Simulation summary

AgAu₂Bi₂ (P4/mbm) / r2SCAN meta-GGA / ε2^inter(0.5 eV): 64 / ε2^inter(0.75 eV): 55 / ε2^inter(1 eV): 47 / ε2^inter(1.25 eV): 37 / ε2^inter(1.5 eV): 34 / ε2^inter(2 eV): 26
Ba₂MnO₃ (C2/c), (010) facet / r2SCAN+U / E_surf: 0.65 J/m²
BaAgSeF (P4/nmm), +1% uniaxial strain along [100] / GLLB-SC / computed band-gap energy: 2.59 eV
CuNbTaTe₄ (Pm) / r2SCAN meta-GGA / wavelength of the reflectance dip: 720 nm / R_min at the reflectivity dip: 32 %
AgInMg₂S₄ (Cm), temp. 300 K / r2SCAN meta-GGA / size of cubic forces relative to harmonic forces in per cent for classical thermal motion: 23 / % of heat-carrying phonon scattering from 4ph processes: 25 / percentage contribution of tunneling to thermal conductivity: 7
As₃Ga₆InN₄ (R3m), -0.5% equibiaxial strain in (0001) / rev-vdW-DF2 / DOS near EF (about ±0.4 eV): 0.114 states/eV per atom
SrCuScSeS2 (Cmcm), holes / HSE06 with spin–orbit coupling / thermopower at 900 K for a doping level of 1e+18 cm⁻³: 670 μV/K / thermopower at 900 K for a doping level of 1e+19 cm⁻³: 472 μV/K / thermopower at 900 K for a doping level of 1e+20 cm⁻³: 282 μV/K / thermopower at 900 K for a doping level of 1e+21 cm⁻³: 116 μV/K
Hg3Mg2Se5 (R3m) / optPBE-vdW / formation enthalpy: -0.59 eV per atom
Sc4Ni2IrCu (R-3m), (0001) surface, ending in Sc over Ni / r2SCAN meta-GGA / workfunction: 2.65 eV
Se₄SnTe (P2/m), temp. 300 K / r2SCAN+rVV10 / lattice thermal conductivity κL: 3.8 W/(m·K) / kL (no isotope scattering): 3.8 W/(m·K) / κL at 100 nm grain size: 2.6 W/(m·K) / lattice thermal diffusivity αL: 2.6 mm²/s / volumetric specific heat at constant volume: 1.47 MJ/(m³ K) / heat-capacity-weighted anharmonic linewidth-to-frequency ratio in percent: 2.8
Cu₂Sn₃ (R3̄c) / r2SCAN meta-GGA / Fermi-level DOS projected onto Cu 3d orbitals (per eV per Cu atom): 0.093 / Fermi-level DOS projected onto Sn 5s orbitals (per eV per Sn atom): 0.078 / Fermi-level DOS projected onto Sn 5p orbitals (per eV per Sn atom): 0.45
ML ZrS₃ in contact with Tl(0001) / r2SCAN+rVV10 / unrelaxed W_sep: 0.470 J/m² / vertical separation dz at the interface: 3.13 Å / contact work function: 3.60 eV / ΔE_vac on adding the sheet: 1.10 eV